DFT (r2SCAN) run on bcc Na finished: mean on site force constant (Na) = 12 N/m
rev-vdW-DF2 run on CdPb3Te4 in Amm2 finished: hole mass (harmonic mean over directions) = 0.155 m_e
DFT (r2SCAN) run on InCu2Sc8 in C2/m finished: elastic constant (C11) = 104 GPa, elastic constant (C12) = 46.7 GPa, elastic constant (C13) = 50.9 GPa, elastic constant (C22) = 101 GPa, elastic constant (C23) = 46.0 GPa, elastic constant (C33) = 124 GPa
MEAM (force field) run on Al6NiTi in C2, ε_[100] = -0.8%, uniaxial finished: volume = 15 Å³ per atom
r2SCAN+rVV10 run on Y3Se4 in C2/m, (201) facet, Se termination above Y finished: outer atoms move out from slab middle (Se) = -0.03 Å
r2SCAN+rVV10 with HSE06 band edges run on Sc2TeSe2 in Immm, fluorine replacing selenium, in the growth environment that most promotes this defect finished: formation energy with Fermi level at valence band top (charge +1) = 0.26 eV, formation energy with Fermi level at valence band top (charge 0) = 1.58 eV
r2SCAN+rVV10 run on Bi3Sn2Ca2 in C2/m finished: electrons per atom (filled shells, Sn 5s) = 1.6, band centre from the Fermi level (filled shells, Sn 5s) = -7.05 eV, electrons per atom (filled shells, Sn 5p) = 2.7, band centre from the Fermi level (filled shells, Sn 5p) = -2.62 eV, electrons per atom (filled shells, Bi 6s) = 1.8, band centre from the Fermi level (filled shells, Bi 6s) = -10.83 eV
DFT (r2SCAN) run on Ni5HfSi in P4/mmm finished: states at Fermi level with spin-orbit coupling = 0.24 per eV per atom, cohesive energy with spin-orbit coupling = 5.23 eV/atom
DFT (r2SCAN) run on NdAuGa3 in I4mm, (213) surface finished: surface energy = 1.1 J/m²
DFT (LDA) run on ordered In0.75Ga0.25Bi in I-42m finished: formation energy = 0.0 eV per atom
r2SCAN+U run on CrTaNbO6 in P42nm finished: magnetic moment = 0.0 μB per atom
DFT (r2SCAN) run on Mo4WSi3 in I4/mcm finished: volume = 14 Å³ per atom
DFT (r2SCAN) run on huntite-type ErAl3B4O12 finished: highest polar longitudinal frequency = 1467 cm-1
r2SCAN with spin–orbit coupling run on PtNiMn2Sb2 in R3m finished: orbital moments (spins along c, Ni) = 0.014 μB, orbital moments (spins along a, Ni) = 0.007 μB
r2SCAN+U run on orthorhombic CrTmO3, at 300 kelvin finished: lattice thermal conductivity = 8.7 W/(m K), isotopically pure lattice thermal conductivity = 8.7 W/(m K), lattice thermal conductivity in 100 nm grains = 4.8 W/(m K), lattice thermal diffusivity = 2.9 mm²/s, isochoric heat capacity = 2.94 MJ/(m³ K), heat capacity weighted anharmonic linewidth percent of frequency = 1.5
DFT (r2SCAN) run on In2O3 in Pbcn, (100) facet, O termination above In finished: surface energy = 1.3 J/m²
PET-OMAD-S (machine-learned potential) run on Sn3Zn4SiAs8 in C2 finished: shear modulus (Hill average) = 29.12 GPa, Young's modulus (Hill average) = 75.02 GPa, Poisson's ratio (Hill average) = 0.288, longitudinal speed of sound in a polycrystal = 4.275 km/s, transverse speed of sound in a polycrystal = 2.332 km/s, elastic Debye temperature = 267.9 K
hybrid DFT (HSE06) run on a-Si3N4, thallium replacing silicon (remark: this method missed its lab check in oxides; a learned potential made the glass) finished: standard deviation over sites of the vertical level above valence band (charge -2 to -1) = 0.76 eV, standard deviation over sites of the vertical level above valence band (charge -2 to -3) = 0.82 eV, standard deviation over sites of the vertical level above valence band (charge -3 to -2) = 0.60 eV
hybrid DFT (HSE06) run on PtMo2Ti in P42/mmc finished: density of states within about 0.2 eV of the Fermi level = 1.055 states/eV per atom
r2SCAN with HSE06 band edges run on CaB4S7 in Pmn21, fluorine replacing sulfur, Wyckoff site 4b, x = 0.12, y = 0.33, z = 0.47 finished: zero phonon line (hole capture at charge 0) = 2.79 eV, relaxation energy (hole capture at charge 0) = 1.13 eV, mean phonon energy (hole capture at charge 0) = 43 meV, classical barrier to nonradiative capture (hole capture at charge 0) = 0.62 eV, emission peak if radiative (hole capture at charge 0) = 1.67 eV, emission width at 300 K (hole capture at charge 0) = 0.63 eV
r2SCAN with HSE06 band edges run on LaGeBO5 stillwellite in P31, germanium vacancy finished: transition level above valence band (+2/+1) = 1.36 eV, transition level below conduction band (+2/+1) = 4.73 eV, transition level above valence band (+1/0) = 1.94 eV, transition level below conduction band (+1/0) = 4.16 eV, transition level above valence band (0/-1) = 2.29 eV, transition level below conduction band (0/-1) = 3.80 eV
DFT (r2SCAN) run on cristobalite-type BPO4 in I-4 finished: hole mass (in the ab plane) = 4.4 m_e, hole mass (along c) = 3.8 m_e
DFT (r2SCAN) run on W4Re8Al8Si15Bi4Sb in I4/mmm finished: formation energy = -0.4 eV per atom
r2SCAN+rVV10 run on trigonal Ag2F(10-10) deposited on trigonal CaMg2As2(10-11) finished: shortest distance across = 1.86 Å, interface dipole = 1.17 eV
r2SCAN+rVV10 run on Pd4Li2GeSi in P4/mmm finished: density = 8.52 g/cm³, energy above competing phases = -1 meV/atom, cohesive energy = 4.36 eV/atom, states at Fermi level = 0.42 per eV per atom
AM05 run on monoclinic TaBiBa2O6 finished: energy relative to the Pmm2 structure = -115.3 meV/atom
DFT (r2SCAN) run on SmRhZn in Pnma finished: electron phonon coupling lambda = 0.40, three lowest branches share of lambda = 19 %, superconducting temperature without 4f moments = 0.20 K, superconducting temperature anisotropic without 4f moments = 0.21 K, superconducting temperature by McMillan's formula without 4f moments = 0.23 K, superconducting temperature by Allen and Dynes formula without 4f moments = 0.24 K
DFT (r2SCAN) run on ZrPd6Zn in P4/mmm finished: density = 10.77 g/cm³, energy above competing phases = 10 meV/atom, cohesive energy = 4.59 eV/atom, states at Fermi level = 0.52 per eV per atom
DFT (r2SCAN) run on Zn2(AsO4)(OH) in P-1 finished: elastic constant (C24) = -2.2 GPa, elastic constant (C25) = 18.1 GPa, elastic constant (C26) = 4.1 GPa, elastic constant (C34) = -5.4 GPa, elastic constant (C35) = 19.3 GPa, elastic constant (C36) = 5.1 GPa
DFT (r2SCAN) run on ZnCdSeS in P3m1 (remark: signs depend on the cell's orientation) finished: Pockels coefficient (r33) = 3.05 pm/V, Pockels coefficient (r51) = -1.48 pm/V, Pockels coefficient (r13) = -1.39 pm/V, Pockels coefficient (r22) = 0.39 pm/V
SevenNet-0 (machine-learned potential) run on KNaCa2I2Br4 in Amm2 finished: lowest optical phonon at the zone centre (negative if imaginary) = 24.98 cm⁻¹
DFT (PBEsol) run on FeNbTi in Imma finished: lowest optical phonon at the zone centre (negative if imaginary) = 21.02 cm⁻¹